Q: What does r2SCAN give for MgCu2-type Fe2Yb?
A: The M_tot is 0.00 μB per formula unit.

Q: What does r2SCAN+rVV10 give for P2S6Ti (R3, No. 146)?
A: The M_tot is 0.00 μB per formula unit.

Q: What does PBE+D3(BJ) give for Fe3SSe2 (P3m1) (remark: another spin order may be lower)?
A: The M_tot is 4.14 μB per formula unit.

Q: What does r2SCAN give for ZnAl2GeP4 (I-4)?
A: The M_tot is 0.00 μB per formula unit.

Q: What does r2SCAN give for Gd2V2O2Se3 (P63/mmc)?
A: The M_tot is 0.00 μB per formula unit.

Q: What does r2SCAN give for Pd6Si2B (P-62m)?
A: The M_tot is 0.00 μB per formula unit.

Q: What does r2SCAN+rVV10 give for BrH2LuO5 (P1, No. 1)?
A: The M_tot is 0.00 μB per formula unit.

Q: What does PBE give for Zr7Ta5Si6 (P-4m2)?
A: The M_tot is 0.00 μB per formula unit.

Task: estimate the r2SCAN result for AgF6Rb (R-3, No. 148).
Answer: M_tot 0.00 μB per formula unit

Task: estimate the PBEsol result for AsPU (P4/nmm, No. 129) (remark: other calculations of this phase find no net moment).
Answer: M_tot 1.23 μB per formula unit

Task: estimate the rMS-RPBEl result for FMoO4P (C2/c, No. 15) (remark: another spin order may be lower).
Answer: M_tot 2.00 μB per formula unit

Q: What does r2SCAN give for Ru5Ti4V (P4/mmm, No. 123)?
A: The M_tot is 0.00 μB per formula unit.

Task: estimate the HSE06 result for Mg2SnGeN4 (Pmn21).
Answer: M_tot 0.00 μB per formula unit

Task: estimate the PBE result for Ti4CoNi (F-43m).
Answer: M_tot 0.00 μB per formula unit

Task: estimate the r2SCAN+rVV10 result for Cs2HgBr3Cl (Pnma).
Answer: M_tot 0.00 μB per formula unit

Task: estimate the r2SCAN result for Cl3NaTl2 (Cmmm, No. 65).
Answer: M_tot 0.00 μB per formula unit

Task: estimate the rVV10 result for FePdSb (P4/nmm).
Answer: M_tot 2.46 μB per formula unit

Q: What does r2SCAN give for Ga3V4 (I4/mmm, No. 139)?
A: The M_tot is 0.00 μB per formula unit.

Task: estimate the PBE result for B2MoW (Amm2, No. 38).
Answer: M_tot 0.00 μB per formula unit

Q: What does r2SCAN give for CuZn2GaSe4 (P-42m)?
A: The M_tot is 0.00 μB per formula unit.

Q: What does PBEsol give for chromium titanium aluminium carbide (TiCr2AlC2) (P63/mmc, No. 194) (remark: other calculations of this phase find no net moment)?
A: The M_tot is 1.40 μB per formula unit.

Q: What does r2SCAN give for HLaSiTc (P4/nmm, No. 129) (remark: the magnetic order is undecided)?
A: The M_tot is 0.93 μB per formula unit.

Q: What does r2SCAN give for Ni4RuTa (F-43m, No. 216) (remark: another spin order may be lower)?
A: The M_tot is 1.80 μB per formula unit.

Q: What does r2SCAN give for Al2LiNi (P4/mmm, No. 123)?
A: The M_tot is 0.00 μB per formula unit.

Task: estimate the r2SCAN+rVV10 result for CsInBr2 (Cmcm).
Answer: M_tot 0.00 μB per formula unit

Q: What does r2SCAN+rVV10 give for CoRhTe6Zr (P3m1, No. 156)?
A: The M_tot is 0.00 μB per formula unit.

Q: What does r2SCAN give for HfN3Th (Cmce, No. 64)?
A: The M_tot is 0.00 μB per formula unit.

Task: estimate the HSE06 result for CuNi7S16 (P-1, No. 2) (remark: the magnetic order is undecided).
Answer: M_tot 1.00 μB per formula unit

Task: estimate the LDA result for FeIn3Zr2 (P63/mmc, No. 194) (remark: not the ground state).
Answer: M_tot 2.18 μB per formula unit

Task: estimate the HSE06 result for AlLaO6Te (P312, No. 149).
Answer: M_tot 0.00 μB per formula unit

Q: What does r2SCAN+rVV10 give for CoAu2(CN)8·8H2O (P-1, No. 2)?
A: The M_tot is 3.00 μB per formula unit.

Q: What does rev-vdW-DF2 give for chromium disulfide (CrS2) (P-3m1, No. 164)?
A: The M_tot is 2.05 μB per formula unit.